DFT results

tetragonal Pb4MgTe2SSe2 (I4mm, No. 107) | PET-OMat-S (machine-learned potential) | unit cell volume (20 atoms): 613.1 Å³ | volume per atom: 30.66 Å³
orthorhombic Li4B2O5 (Pca21, No. 29) | r2SCAN+rVV10 | volume of the conventional unit cell (Z = 4): 464.6 Å³